First-principles data

At the HSE06 with spin-orbit coupling level, CsAuTe in Pmma shows a signed inversion gap at the HSE06 level (positive if normal, negative if inverted) of 1.69 eV, a bandgap calculated using HSE06 with SOC of 1.69 eV and a topological gap (HSE06) of 0.00 eV.